rhombohedral Nb$_{3}$N$_{2}$ (No. 167), (10-11) surface plane by r²SCAN => work function 3.28 eV
tetragonal HfAc$_{2}$N$_{2}$Te$_{2}$ (No. 139) by GGA-PBEsol (remark: doubtful) => mean electron effective mass 0.29 electron masses
triclinic Po$_{3}$Br (No. 2) by r²SCAN+rVV10 => states at the Fermi level 0.037 per eV per atom
P-62m tantalum nitride (11-20) on R3m germanium telluride (11-20) by r²SCAN+rVV10 => shortest distance across 2.03 Å
YHBrI, neutral Br-site vacancy in a sheet, 36-atom cell by vdW-DF2 => net spin moment of the cell 1 μB
monoclinic TiAlCa$_{2}$O$_{5}$ (No. 9) by r²SCAN+U => effective density of valence states at 300 K 9.8e+20 per cm³, distance to the next valence band of its spin 0.00 eV, distance to the valence top of the other spin 2.99 eV
monoclinic C$_{2}$H$_{10}$BN (No. 14), at 1.5 GPa by HSE06+D3 (remark: doubtful) => hole mass (harmonic mean over directions) 2.691 m_e
rhombohedral V$_{2}$TiC$_{2}$ (No. 166) by r²SCAN => field gradient Vzz (Ti) 0.09 ×10²¹ V/m², field gradient's asymmetry (Ti) 0.00, quadrupole coupling size (Ti) 0.548 MHz, highest NQR line (Ti) 0.117 MHz, field gradient Vzz (V) -1.38 ×10²¹ V/m², field gradient's asymmetry (V) 0.00
orthorhombic NbRb$_{2}$Cl$_{3}$F (No. 71) by GGA-PBEsol => bulk modulus 35 GPa
orthorhombic Al$_{3}$Co$_{2}$La$_{5}$ (No. 63) by r²SCAN => interband ε2 (0.5 eV) 64, interband ε2 (0.75 eV) 49, interband ε2 (1 eV) 40, interband ε2 (1.25 eV) 33, interband ε2 (1.5 eV) 30, interband ε2 (2 eV) 22
SrTcO3 (Pm-3m) by r²SCAN => mean spins with what they induce (Tc) 2.53 μB
trigonal PtSn$_{2}$S$_{5}$Se (No. 156) by r²SCAN+rVV10 (remark: without LO-TO splitting) => highest zone-center phonon frequency 358 cm⁻¹